crystal, symmetry, method, result
rhombohedral BaHfP2, "R-3m, #166", rev-vdW-DF2, cell volume (hexagonal axes) 295.3 Å³; number of atoms in the cell 12; volume per atom 24.61 Å³
Cd7S4Te3, Imm2, DFT-PBEsol, unit-cell volume 795.2 Å³; number of atoms in the cell 28; volume per atom 28.40 Å³
LaSc2H3At6, Cm, rVV10, cell volume V 673.3 Å³; number of atoms in the cell 24; volume per atom 28.05 Å³
cubic Ba2O6SnTi, "Fm-3m, #225", DFT (r2SCAN), unit cell volume 536.0 Å³; number of atoms in the cell 40